Compound & Symmetry & System & Theory & Result & experiment \\
\hline
Zr4Al2S & C2/m & - & r2SCAN & distance to the convex hull 41 meV atom⁻¹; crystal binding energy relative to isolated atoms 5.53 eV atom⁻¹; DOS at the Fermi level 0.63 per eV per atom; γ_band 10.36 mJ/(mol K²); density 5.34 g cm⁻³ & - \\
TiRuSi & #189 & - & PBEsol+DMFT & electronic specific heat coefficient C_el/T 4.965 mJ/(mol K²) & - \\
CsTiF4 & #129 & - & r²SCAN+U & S_vib(50 K) 27.0 J/(mol K); S_vib(100 K) 69.0 J/(mol K); S_vib(200 K) 136.2 J/(mol K); S_vib(298 K) 185.4 J/(mol K); S_vib(600 K) 282.0 J/(mol K); S_vib(1000 K) 356.4 J/(mol K) & - \\
La4Zn2Al & #166 & - & r2SCAN & distance to the convex hull 91 meV atom⁻¹; crystal binding energy relative to isolated atoms 3.42 eV atom⁻¹; DOS at the Fermi level 0.75 per eV per atom; γ_band 12.39 mJ/(mol K²); density 5.85 g cm⁻³ & - \\
ZrCl3 (zirconium trichloride) & #193 & - & r²SCAN+rVV10 & distance to the convex hull 9 meV atom⁻¹; crystal binding energy relative to isolated atoms 4.59 eV atom⁻¹; DOS at the Fermi level 0.15 per eV per atom; γ_band 1.40 mJ/(mol K²); density 3.13 g cm⁻³ & ZrCl3 (hexagonal): density = 3 g/cm³ \\
NbPt & P4/nmm & - & PBEsol+DMFT & electronic specific heat coefficient C_el/T 3.442 mJ/(mol K²) & - \\
Hf2Zr2VSe10 & #12 & freestanding sheet, thickness 1 layer & PBEsol+DMFT & electronic specific heat coefficient C_el/T 52.20 mJ/(mol K²) & - \\
Sr2Ru2Rh3B4 & #69 & - & r2SCAN & distance to the convex hull 16 meV atom⁻¹; crystal binding energy relative to isolated atoms 5.72 eV atom⁻¹; DOS at the Fermi level 0.44 per eV per atom; γ_band 11.3 mJ/(mol K²); density 7.65 g cm⁻³ & - \\
Y2Zr3Rh4 & P21/c & - & r2SCAN & distance to the convex hull 15 meV atom⁻¹; crystal binding energy relative to isolated atoms 6.02 eV atom⁻¹; DOS at the Fermi level 0.54 per eV per atom; γ_band 11.43 mJ/(mol K²); density 7.84 g cm⁻³ & - \\
Ba2Pd12Bi7 & #147 & - & r2SCAN & distance to the convex hull 32 meV atom⁻¹; crystal binding energy relative to isolated atoms 3.73 eV atom⁻¹; DOS at the Fermi level 0.51 per eV per atom; γ_band 25.0 mJ/(mol K²); density 10.73 g cm⁻³; E_form (SOC) -0.384 eV atom⁻¹ & - \\
Mg6In2N & #225 & - & PBEsol & lowest zone-center optical phonon frequency (negative if imaginary) 87.03 cm⁻¹; mean coefficient of linear thermal expansion at T = 300 K 19.26 ppm/K; Grüneisen parameter at 300 K 1.539; C_p at 300 K 212.85 J/(mol K); entropy at 298.15 K 274.32 J/(mol K) & - \\
ordered Y2Mg0.5Zn0.5Ag & #166 & - & r2SCAN & distance to the convex hull 25 meV atom⁻¹; crystal binding energy relative to isolated atoms 3.44 eV atom⁻¹; DOS at the Fermi level 0.84 per eV per atom; γ_band 7.88 mJ/(mol K²); density 5.61 g cm⁻³ & - \\
Y2ZrIr4Ge3 & P-4m2 & - & r2SCAN & distance to the convex hull 53 meV atom⁻¹; crystal binding energy relative to isolated atoms 6.32 eV atom⁻¹; DOS at the Fermi level 0.41 per eV per atom; γ_band 9.6 mJ/(mol K²); density 11.28 g cm⁻³; E_form (SOC) -0.898 eV atom⁻¹ & - \\
Ag4Pd4Ge & #139 & - & PBEsol+DMFT & electronic specific heat coefficient C_el/T 8.172 mJ/(mol K²) & - \\
Ba2IrPd3Sb4 & #115 & - & r2SCAN & distance to the convex hull 42 meV atom⁻¹; crystal binding energy relative to isolated atoms 4.14 eV atom⁻¹; DOS at the Fermi level 0.57 per eV per atom; γ_band 13.5 mJ/(mol K²); density 8.70 g cm⁻³; E_form (SOC) -0.762 eV atom⁻¹ & - \\
PtAg2Zn6 & #15 & - & r2SCAN & distance to the convex hull 68 meV atom⁻¹; crystal binding energy relative to isolated atoms 2.41 eV atom⁻¹; DOS at the Fermi level 0.24 per eV per atom; γ_band 4.95 mJ/(mol K²); density 9.96 g cm⁻³; E_form (SOC) -0.153 eV atom⁻¹ & - \\
Ca3PdAu3 & #12 & - & r2SCAN & distance to the convex hull 26 meV atom⁻¹; crystal binding energy relative to isolated atoms 3.73 eV atom⁻¹; DOS at the Fermi level 0.32 per eV per atom; γ_band 5.32 mJ/(mol K²); density 8.21 g cm⁻³; E_form (SOC) -0.786 eV atom⁻¹ & - \\
Co8Ni3 & C2/m & - & r2SCAN & distance to the convex hull 22 meV atom⁻¹; crystal binding energy relative to isolated atoms 4.71 eV atom⁻¹; DOS at the Fermi level 0.75 per eV per atom; γ_band 19.5 mJ/(mol K²); density 9.16 g cm⁻³ & - \\
Sr2Pb2Cu2RuO8Cl & #123 & - & r2SCAN & distance to the convex hull 20 meV atom⁻¹; crystal binding energy relative to isolated atoms 4.60 eV atom⁻¹; DOS at the Fermi level 0.016 per eV per atom; γ_band 0.6 mJ/(mol K²); density 7.08 g cm⁻³; E_form (SOC) -1.606 eV atom⁻¹ & - \\
RbVBr6 & #12 & lattice parameters set to RbVCl6 values & PBEsol+DMFT & electronic specific heat coefficient C_el/T 2.504 mJ/(mol K²) & - \\
NbMoS4 & #187 & - & r²SCAN+rVV10 & distance to the convex hull 20 meV atom⁻¹; crystal binding energy relative to isolated atoms 5.27 eV atom⁻¹; DOS at the Fermi level 0.15 per eV per atom; γ_band 2.04 mJ/(mol K²); density 4.69 g cm⁻³ & - \\
NbNi4Al & C2/m & - & r2SCAN & distance to the convex hull 84 meV atom⁻¹; crystal binding energy relative to isolated atoms 5.10 eV atom⁻¹; DOS at the Fermi level 0.77 per eV per atom; γ_band 10.92 mJ/(mol K²); density 8.09 g cm⁻³ & - \\
aurivilliusite (Hg2OI) & - & - & r²SCAN+rVV10 & isochoric heat capacity C_V at T = 50 K 55.2 J/(mol K); isochoric heat capacity C_V at T = 100 K 71.6 J/(mol K); isochoric heat capacity C_V at T = 200 K 86.0 J/(mol K); isochoric heat capacity C_V at T = 298 K 92.0 J/(mol K); isochoric heat capacity C_V at T = 600 K 97.6 J/(mol K); isochoric heat capacity C_V at T = 1000 K 98.8 J/(mol K) & - \\
Ag2AlBS4 & #82 & - & r2SCAN & crystal density (300 K) 4.21 g cm⁻³; static-lattice bulk modulus 83 GPa; incompressibility at 0 K 81 GPa; incompressibility at 300 K 79 GPa; heat capacity C_p at 300 K 169.6 J/(mol K); specific heat (300 K) 0.444 kJ/(kg K) & - \\